DFT results

r2SCAN+rVV10 run on Cmcm Hf3AlN(001) on Imma Ca3GeO(110) finished: minimum atom–atom distance between film and substrate = 1.97 Å, interface dipole potential step ΔV = 0.93 eV
HSE run on Rb3Co2PaO6 (space group C2/m) finished: calculated E_g = 3.94 eV
r²SCAN run on Ta2Zn4N (space group P312) finished: net spin moment = 0.00 μB per atom
HSE06 + SOC run on RaF2 (space group Fm-3m), hole carriers finished: Seebeck coefficient at 600 K and a carrier concentration of 1e+18 cm⁻³ = 855 μV/K, Seebeck coefficient at 600 K and a carrier concentration of 1e+19 cm⁻³ = 657 μV/K, Seebeck coefficient at 600 K and a carrier concentration of 1e+20 cm⁻³ = 459 μV/K, Seebeck coefficient at 600 K and a carrier concentration of 1e+21 cm⁻³ = 262 μV/K
r2SCAN+rVV10 run on GeFBr (space group C2/m) finished: orientationally averaged effective hole mass (harmonic average) = 0.875 m_0
r2SCAN+D3 run on melt-quenched amorphous Ge23Sb11Te66 (remark: a learned potential made the glass) finished: formation energy = 0.038 eV atom⁻¹
HSE run on Mo2V2S3Te5 (space group P3m1) finished: density of states within about 0.4 eV of the Fermi energy = 0.140 states/eV per atom, spin polarisation near the Fermi level = 3.22 %, largest local spin magnetic moment μ_spin = 1.626 μB
HSE run on SrNiF5 (space group C2/c) finished: calculated E_g = 3.60 eV
r2SCAN+U+rVV10 run on NaLi2TiBr6 (space group P1) finished: hole mass along an axis tilted 7° from [110] = 3.2 m_0, hole mass along an axis tilted 23° from [1−11] = 4.5 m_0, hole mass along an axis tilted 18° from [011] = 14 m_0
r²SCAN run on Sr2AgIn6 (space group C2/m) finished: formation energy = -0.38 eV atom⁻¹
r2SCAN+U run on Li2Mn5O10 (space group P-1) finished: formation energy = -1.99 eV atom⁻¹
HSE run on Cs2Ca3F8 (space group C2/m) finished: calculated lowest direct bandgap = 8.16 eV, calculated band gap including spin-orbit coupling = 8.05 eV